Calculated properties

With Boltzmann equation in PET-MAD, on a structure that the potential relaxed and DFT didn't, with Ac's mass set to 144.2, we obtain for LaAl2AcO6 (Fm-3m) (temperature: 300, mass of: Ac, mass: 144.2) an average κL at room temperature (MLIP, BTE, one element's mass modified) of 10.50 W/(m·K), a maximum directional κ_lat at room temperature from the phonon BTE with an ML potential and an artificial mass for one element of 10.50 W/(m·K), a lattice thermal conductivity along the least conductive direction at room temperature (BTE, machine-learned potential, atomic mass of one element changed) of 10.50 W/(m·K), a ratio of maximum to minimum directional lattice thermal conductivity at room temperature from the Boltzmann transport equation with a machine learning potential and a modified atomic mass for one element of 1.00, an isotopically pure κ_lat at room temperature (orientational average, phonon BTE, machine-learned force field, mass substitution on one element) of 10.77 W/(m·K) and a MLIP-BTE average phonon linewidth normalized by frequency at room temperature with mass substitution on one element of 1.88 %.